r²SCAN+U predicts that Ag2TiF8 (P-1) has a net magnetic moment of 0.00 μB/formula unit. r2SCAN meta-GGA predicts that Ag6Cd3As4Se9S3 (R3) has a net magnetic moment of 0.00 μB/formula unit. r²SCAN+rVV10 predicts that TaFeP (Pnma) has a net magnetic moment of 0.00 μB/formula unit. r²SCAN+U gives CaCu2MnTc4O12 (Immm) a net magnetic moment of 0.00 μB/formula unit. r²SCAN+rVV10 predicts that Cs3Ca2NpS6 (C2/m) has a net magnetic moment of 2.00 μB/formula unit. PBE+U gives SrCaFe4O8 (Imm2) a net magnetic moment of 0.00 μB/formula unit. r2SCAN meta-GGA predicts that Ti4Mn3Fe5 (P-6m2) has a net magnetic moment of 10.54 μB/formula unit. PW91 predicts that L12 PtNi3 (Pm-3m) has a net magnetic moment of 2.47 μB/formula unit. vdW-DF-cx predicts that FeZnSSe (Cm) has a net magnetic moment of 0.00 μB/formula unit. r²SCAN+U predicts that BeTi2B2O8 (I-42m) has a net magnetic moment of 0.00 μB/formula unit. r²SCAN+rVV10 predicts that Na2TlSbSe3 (P213) has a net magnetic moment of 0.00 μB/formula unit. r2SCAN meta-GGA predicts that MgGa2TiO6 (Imma) has a net magnetic moment of 0.00 μB/formula unit. HSE06 hybrid DFT predicts that FeCuSb2O6 (R3) (remark: doubtful: a reported test of magnetic order or of stability may not show what is said of it; another spin order may be lower) has a net magnetic moment of 5.0 μB/formula unit. r²SCAN+rVV10 gives Ag2ZnPtS4 (P3m1) a net magnetic moment of 0.00 μB/formula unit. r²SCAN+rVV10 predicts that CoO(OH) (Fdd2) has a net magnetic moment of 0.00 μB/formula unit. rSCAN predicts that NiCoF2Cl2 (Cmmm) (remark: another spin order may be lower) has a net magnetic moment of 1.00 μB/formula unit.